DFT results

Calculations on the 121Sb Mössbauer spectrum of Zn3InSb3 in R-3 with r2SCAN+rVV10 yield a Sb isomer shift δ (vs. InSb) of -0.40 mm/s, a Sb Mössbauer quadrupole coupling constant e²qQ of 1.16 mm/s, an EFG tensor eigenvalue V$_{zz}$ for Sb of -2.65 ×10²¹ V/m² and an asymmetry parameter of the electric field gradient at Sb of 0.81.